Calculated properties

Within r2SCAN+rVV10, rhombohedral PSn2Te in R-3m is found to have an occupied Te 5s band center relative to the Fermi level of -11.43 eV, a Te 5p electron count per atom (filled states) of 4.2 and an occupied Te 5p band center relative to the Fermi level of -3.03 eV.

Within r2SCAN meta-GGA, Y8CuSe4S3 in R-3m is found to have an occupied S 3p band center relative to the Fermi level of -5.47 eV.

tetragonal AsGe2La4 in I-42d was studied in r2SCAN meta-GGA, where its occupied Ge 4p band center relative to the Fermi level equals -1.63 eV, its As 4s electron count per atom (filled states) equals 1.5, its occupied As 4s band center relative to the Fermi level equals -10.62 eV, its As 4p electron count per atom (filled states) equals 3.7 and its occupied As 4p band center relative to the Fermi level equals -2.76 eV.

Within r2SCAN+rVV10, La6BiP2Se3 in C2/m is found to have an occupied Bi 6p band center relative to the Fermi level of -2.20 eV, a P 3p electron count per atom (filled states) of 3.8, an occupied P 3p band center relative to the Fermi level of -2.66 eV, a Se 4p electron count per atom (filled states) of 4.5 and an occupied Se 4p band center relative to the Fermi level of -4.16 eV.

trigonal Au2Bi2CaEu in P3m1 was studied in r2SCAN+rVV10, where its occupied Bi 6s band center relative to the Fermi level equals -11.83 eV, its Bi 6p electron count per atom (filled states) equals 3.9 and its occupied Bi 6p band center relative to the Fermi level equals -3.31 eV.

orthorhombic As3EuNi5 in Cmcm was studied in r2SCAN meta-GGA, where its occupied As 4s band center relative to the Fermi level equals -12.44 eV, its As 4p electron count per atom (filled states) equals 3.8 and its occupied As 4p band center relative to the Fermi level equals -4.81 eV.

Cu3GaS4 in I-42m was studied in r2SCAN meta-GGA, where its occupied S 3p band center relative to the Fermi level equals -3.67 eV.

rhombohedral K4Np3S8V in R-3m was studied in r2SCAN+rVV10, where its occupied V 3d band center relative to the Fermi level equals -1.16 eV, its S 3p electron count per atom (filled states) equals 4.8 and its occupied S 3p band center relative to the Fermi level equals -3.18 eV.

hexagonal InSb5V3 in P6/mmm was studied in r2SCAN+rVV10, where its occupied Sb 5s band center relative to the Fermi level equals -9.52 eV, its Sb 5p electron count per atom (filled states) equals 3.4 and its occupied Sb 5p band center relative to the Fermi level equals -3.29 eV.

rhombohedral C2TeZr4 in R-3m was studied in r2SCAN meta-GGA, where its occupied Te 5p band center relative to the Fermi level equals -4.11 eV.

Within r2SCAN+rVV10, rhombohedral AsBi2S in R-3m is found to have an occupied As 4p band center relative to the Fermi level of -3.32 eV, a S 3p electron count per atom (filled states) of 4.6 and an occupied S 3p band center relative to the Fermi level of -3.89 eV.

La4GeSbSe2 in P2/m was studied in r2SCAN+rVV10, where its occupied Ge 4p band center relative to the Fermi level equals -1.28 eV, its Sb 5s electron count per atom (filled states) equals 1.4, its occupied Sb 5s band center relative to the Fermi level equals -9.11 eV, its Sb 5p electron count per atom (filled states) equals 3.7, its occupied Sb 5p band center relative to the Fermi level equals -2.25 eV and its Se 4p electron count per atom (filled states) equals 4.6.

Within r2SCAN+rVV10, monoclinic FrPbSb in C2/m is found to have an occupied Sb 5p band center relative to the Fermi level of -1.95 eV.

orthorhombic Ba3Bi3In in Pnma was studied in r2SCAN+rVV10, where its occupied Bi 6s band center relative to the Fermi level equals -10.23 eV, its Bi 6p electron count per atom (filled states) equals 4.4 and its occupied Bi 6p band center relative to the Fermi level equals -1.55 eV.

Within r2SCAN+rVV10, GaBi in P21/m is found to have an occupied Bi 6p band center relative to the Fermi level of -2.75 eV.

Within r2SCAN meta-GGA, TiSnSe2 in P63/mmc is found to have an occupied Se 4p band center relative to the Fermi level of -3.32 eV.

Within r2SCAN meta-GGA, Y5BiP4 in R-3m is found to have an occupied P 3p band center relative to the Fermi level of -2.66 eV.

tetragonal BaCuLa2S5 in I4/mcm was studied in r2SCAN meta-GGA, where its occupied Cu 3d band center relative to the Fermi level equals -2.46 eV, its S 3p electron count per atom (filled states) equals 4.9 and its occupied S 3p band center relative to the Fermi level equals -2.27 eV.

TiMo2Se4S2 in P3m1 was studied in r2SCAN+rVV10, where its occupied S 3p band center relative to the Fermi level equals -3.11 eV.

Within r2SCAN+rVV10, cubic AgSe4Sn2 in Fd-3m is found to have an occupied Se 4p band center relative to the Fermi level of -3.52 eV.

TlCrBr3 in Pm-3m was studied in r2SCAN+U+rVV10, where its occupied Br 4p band center relative to the Fermi level equals -3.56 eV.

Within r2SCAN+rVV10, monoclinic LaTe3Ti in C2/m is found to have an occupied Te 5s band center relative to the Fermi level of -11.00 eV, a Te 5p electron count per atom (filled states) of 4.5 and an occupied Te 5p band center relative to the Fermi level of -2.63 eV.